Calculated properties

* AlInSe2 in P4/mmm, 1 + 1 superlattice: r²SCAN formation energy -0.44 eV/atom